First-principles data

r²SCAN+rVV10 run on NaOH·2H₂O [Amm2, no. 38] finished: unit cell volume = 139.9 Å³, number of atoms in the cell = 18
DFT-r2SCAN run on Mo2Ru4RhAl [R-3m] finished: unit cell volume (hexagonal axes, Z = 3) = 339.7 Å³, volume per atom = 14.15 Å³
DFT-PBEsol run on Zr₂AuAl₂ [P4/mbm, no. 127] finished: volume of the conventional unit cell = 184.3 Å³, number of atoms in the cell = 10
SevenNet-l3i5 (machine-learned potential) run on TiWCrCo₅ [Amm2, no. 38] finished: conventional cell volume (Z = 2) = 187.1 Å³